DFT results

We ran r²SCAN on GaInNSb in Pmc2₁ and found that its volume of the unit cell is 169.7 Å³, its number of formula units Z is 2 and its volume per atom is 21.22 Å³. We ran GGA-PBEsol on the calcium hafnium tin oxide Ca₃HfSnO₇ in I4mm and found that its volume of the unit cell (24 atoms) is 325.3 Å³. We ran LAK on Pb4TeSe3 in Pm-3m and found that its unit cell volume (8 atoms) is 263.9 Å³ and its volume per atom is 32.99 Å³. We ran r²SCAN on Hf3Ag2In3 in Immm and found that its volume of the unit cell is 323.7 Å³ and its number of formula units Z is 2.